DFT results

compound	symmetry	method	result
orthorhombic InO4V	-	r2SCAN+D3	unit-cell volume 321.4 Å³; number of atoms in the cell 24
CsCu4Se3	P4/mmm, #123	PBEsol	unit-cell volume (Z = 1) 161.3 Å³; volume per atom 20.16 Å³
Ga3InSSe3	P3m1, #156	PET-MAD-S 1.6+D3(BJ) (machine-learned potential)	unit-cell volume 197.7 Å³; number of atoms in the cell 8
fcc Cu	-	PBEsol	unit-cell volume 45.03 Å³; number of atoms in the cell 4